Calculated properties

intermetallic Ho₂FeAl₈ (P4/mmm, tetragonal) by r²SCAN (remark: 4f moments left out) → net moment per formula unit 0.00 μB
CsLa₄Sb₂ (cesium lanthanum antimonide) (P4/mmm, tetragonal) by PBE → net moment per formula unit 0.00 μB
intermetallic Fe₂Pt₃Ni₃ (P-4m2, tetragonal) by SCAN (remark: another spin order may be lower) → net moment per formula unit 10.50 μB
K₃SbO₄ (P2/c, monoclinic) by r2SCAN+rVV10 → net moment per formula unit 0.00 μB
Mg5SeS4 (R-3m) by r²SCAN → net moment per formula unit 0.00 μB
CrPd3Au12 (P4/mmm) by r²SCAN → net moment per formula unit 0.00 μB
Pb₃(AsO₄)₂ (P2₁/c, monoclinic) by r²SCAN → net moment per formula unit 0.00 μB
CdBrCl (P-3m1, trigonal) by HSEsol → net moment per formula unit 0.00 μB
pyrite-type PtBi₂ by r²SCAN → net moment per formula unit 0.00 μB
Ni(HNO₃)(NO₃)₂ (P1, triclinic) by r2SCAN+U+rVV10 (remark: the magnetic order is undecided) → net moment per formula unit 2.00 μB
AgMnSbO₄F₂ (P2₁/c, monoclinic) by r2SCAN+U+rVV10 → net moment per formula unit 3.00 μB
Co2Ni2GeSi3 (Fmm2) by PBEsol (remark: another spin order may be lower) → net moment per formula unit 0.60 μB